DFT results

1. NbNOF6 in I213: r²SCAN+rVV10 magnetic moment 0.00 μB per atom
2. SrScIn2 in Pmma: r2SCAN avg. Im ε_inter for λ from 800 to 2500 nm 27
3. La2Pd2Zn3 in C2/m: r2SCAN intraband plasma frequency 3.50 eV, root-mean-square Fermi velocity 4.41 ×10⁵ m/s, resistivity–mean free path product (ρλ) 19.4 ×10⁻¹⁶ Ω m², ħω_p,min 2.55 eV, plasma frequency along the direction where it is highest 4.12 eV, ρλ product along the best axis 15.3 ×10⁻¹⁶ Ω m²
4. BaZr5N7 in Cmcm: r2SCAN imaginary dielectric function ε_2 (interband only) at 3 eV 5.0, imaginary dielectric function ε_2 (interband only) at 5 eV 7.8
5. BaAg2CuV2O8 in P-1: r²SCAN+U first-neighbor distance r(V–O) 1.68 Å, first-neighbor distance r(Cu–O) 1.94 Å, first-neighbor distance r(Ag–O) 2.31 Å, first-neighbor distance r(Ba–O) 2.70 Å
6. Zn2TeSe in Cm, interstitial Se, in the growth that favours it most: r²SCAN+rVV10 with HSE06 band edges formation energy in the +2 charge state with the Fermi level at the valence band maximum 2.31 eV, formation energy in the +1 charge state with the Fermi level at the valence band maximum 2.65 eV, formation energy in the 0 charge state with the Fermi level at the valence band maximum 2.74 eV, formation energy in the -1 charge state with the Fermi level at the valence band maximum 5.01 eV, formation energy in the -2 charge state with the Fermi level at the valence band maximum 6.92 eV
7. GeCl3F in Cmc21: r²SCAN+rVV10 first-neighbor distance r(Ge–F) 1.71 Å, first-neighbor distance r(Ge–Cl) 2.10 Å
8. C in R-3m, n-type conduction: r²SCAN with spin–orbit coupling (remark: The undoped crystal's own electrons and holes change the coefficient by 10 μV/K or more up to 10²⁰ per cm³ at 300 K, up to 10²⁰ at 600 K and up to 10²⁰ at 900 K, and the second set's often at heavier doping and lower temperature too. Those values hang on the overlap, and on giving electrons and holes the same relaxation time. r2SCAN can close a real gap. HSE06 gives these bands no gap) 600 K Seebeck coefficient when doped to 1e+18 carriers per cubic centimeter -5 uV/K, 600 K Seebeck coefficient when doped to 1e+19 carriers per cubic centimeter -11 uV/K, 600 K Seebeck coefficient when doped to 1e+20 carriers per cubic centimeter -51 uV/K